DFT results

DFT-PBE predicts that hexagonal Hf2FeCo3 (P63/mmc) has a unit cell volume of 164.3 Å³ and a number of atoms in the cell of 12.
DFT-r2SCAN gives tetragonal Sr2Ni3GaGe4 (P-4m2) a unit cell volume of 178.6 Å³ and a number of formula units Z of 1.
PBEsol+D3(BJ) gives monoclinic CdZn3Se4 (Pm) a unit cell volume of 188.3 Å³, a number of formula units Z of 1 and a volume per atom of 23.53 Å³.
DFT-r2SCAN gives Sr3Cd2SnGe (C2/c) a unit cell volume of 899.6 Å³ and a number of formula units Z of 4.